First-principles data

At the r²SCAN+rVV10 level, Ag2Ge3Br8 in C2/m shows a Vzz(Ag) of 0.88 ×10²¹ V/m² and a quadrupole asymmetry parameter for silver of 0.23.

According to r2SCAN meta-GGA, Ni₂KP₂ in C2/m has a number of 3p electrons per potassium atom in filled states of 6.0, an occupied K 3p band center relative to the Fermi level of -15.01 eV, a number of 3d electrons per nickel atom in filled states of 8.9, an occupied Ni 3d band center relative to the Fermi level of -2.66 eV, a number of 3p electrons per phosphorus atom in filled states of 3.9 and an occupied P 3p band center relative to the Fermi level of -4.31 eV.

At the r²SCAN+U level, NiCu₂GeO₄ in P2/m shows an elastic constant C11 of 257 GPa, an elastic constant C12 of 82.4 GPa, an elastic constant C13 of 109 GPa, an elastic constant C22 of 252 GPa, an elastic constant C23 of 105 GPa and an elastic constant C33 of 515 GPa.

According to r²SCAN+rVV10, C5H6N2O2S in P-1 has an E_form of -0.33 eV/atom.

According to r²SCAN+rVV10, amorphous tantalum zirconium oxide (Zr/(Ta+Zr) = 0.3) (remark: a learned potential made the glass) has a clamped-ion relative permittivity of 4.48 and an εs of 21.2.

According to r2SCAN meta-GGA, Ti2TaC3 in Cmmm has a magnetic moment per atom of 0.00 μ_B/atom.

According to r2SCAN meta-GGA, Al₄GaN₂P₃ in I4̄m2 (biaxial ε∥ = +1.6%, (001) plane) (remark: without LO-TO splitting) has a highest Γ-point phonon frequency of 597 cm^-1.

According to GGA-PBEsol, Co₃FeGe in Cmcm has a compression modulus of 220 GPa.